{"compound": "Hf2WPd", "space_group": "P4/mmm", "method": "r2SCAN", "L*": 78, "CIE a*": -2, "CIELAB b*": 0.00, "C* (CIELAB color)": 2}
{"compound": "BaIn2UBr8", "space_group": "P2/m", "method": "HSE06", "theoretical VBM–CBM gap [eV]": 2.1}
{"compound": "Fe6AlGaSi4", "space_group": "P6/mmm", "method": "HSE06", "net magnetic moment μ [μ_B/atom]": 1.0}
{"compound": "Zr2Au3", "space_group": "I4/mmm", "method": "r2SCAN", "worst-axis ρ0λ [×10⁻¹⁶ Ω m²]": 52.0}
{"compound": "Ti3SnO", "space_group": "Cmcm", "method": "r2SCAN", "electronic density of states at the Fermi level N(EF) [per eV per atom]": 0.69}
{"compound": "SrCuNiF6", "space_group": "C2", "method": "r2SCAN+U", "magnetic polarization J [T]": 0.28}
{"compound": "ordered Cd0.5Mg0.5Se", "space_group": "P4/mmm", "method": "SevenNet-l3i5 (machine-learned potential)", "softest optical mode frequency at q = 0 (negative if unstable) [cm⁻¹]": 44.63}
{"compound": "KRhHF6", "space_group": "P1", "method": "HSE06", "largest absolute integrated magnetization in any Rh atomic sphere [μ_B]": 0.58}